[WC] In2GaAs3 [P-3m1] (remark: doubtful): DOS within ~0.2 eV of EF = 0.495 states/eV per atom